{"formula": "CaCu3Cr4O12", "sg": "Im-3", "xc": "r²SCAN+U", "remark": "metallic, and in good metals electrons carry most of the heat", "Pugh ratio (K/G)": 1.92, "longitudinal speed of sound [km/s]": 8.30, "speed of sound (transverse waves) [km/s]": 4.61, "average speed of sound [km/s]": 5.13, "Debye temperature TD [K]": 722, "minimum phonon thermal conductivity [W/m-K]": 2.2}
{"formula": "Hf2ZnSrN4", "sg": "Cmcm, orthorhombic", "xc": "r²SCAN shifted to the HSE06 gap", "RI (long-wavelength limit)": 2.68, "ε_inf": 7.16, "refractive index n (λ = 589 nm)": 2.97, "double refraction at long wavelengths": 0.139, "optical anisotropy Δn (589 nm)": 0.373, "direct-transition absorption onset at α = 1 × 10⁴ cm⁻¹ [eV]": 2.10}
{"formula": "InSc2N", "sg": "Cmcm, orthorhombic", "xc": "r²SCAN", "partial DOS of Sc 3d states at EF per eV and Sc atom": 0.52, "partial DOS of In 5s states at EF per eV and In atom": 0.018, "partial DOS of In 5p states at EF per eV and In atom": 0.18, "partial DOS of N 2p states at EF per eV and N atom": 0.037}
{"formula": "Na4HgP2", "sg": "R-3m", "case": "C on P's site", "xc": "r²SCAN+rVV10 with HSE06 band edges", "number of unpaired electrons per defect of charge +1": 0.00, "number of unpaired electrons per defect of charge 0": 1, "number of unpaired electrons per defect of charge -1": 0.00}
{"formula": "Fe3Co2Pt4", "sg": "C2/m", "xc": "r²SCAN", "formation energy from the elements [eV atom⁻¹]": -0.26}
{"formula": "AlRu5Sc6", "sg": "Immm, orthorhombic", "xc": "r²SCAN", "average Bader volume per Sc atom [Å³]": 10.3, "average Bader volume per Ru atom [Å³]": 23.8, "average Bader volume per Al atom [Å³]": 19.9}
{"formula": "Pt3LaCa2", "sg": "Cmmm, orthorhombic", "xc": "r²SCAN", "real permittivity ε′ at 633 nm": -5.9, "Im(ε) at 633 nm": 20}
{"formula": "SnFeSbO6", "sg": "P4_2nm, tetragonal", "xc": "r²SCAN+U", "rms atomic displacement of iron per Cartesian direction at 0 K [Å]": 0.038, "rms atomic displacement of tin per Cartesian direction at 0 K [Å]": 0.029, "rms atomic displacement of antimony per Cartesian direction at 0 K [Å]": 0.028, "rms atomic displacement of oxygen per Cartesian direction at 0 K [Å]": 0.053}